beta-GaS (P6<sub>3</sub>/mmc) (at a temperature of 300 K) was studied in r2SCAN+rVV10, where its phonon frequency below which 50% of the heat is carried equals 70 cm^-1 and its phonon frequency below which 90% of the heat is carried equals 130 cm^-1.